Simulation summary

Formula, Space group, Theory, Calculated least direct gap [eV]
Sr2ZnMoO6, I4/m, HSE, 3.82
Cs3Cr2Br9, P63/mmc, HSE, 3.14